According to HSE06, the magnesium zinc oxide Mg4ZnO5 (C2/m) has a theoretical Eg^dir of 5.78 eV, a theoretical density of 4.30 g/cc and an E_compound − E_competing phases of 24 meV/atom.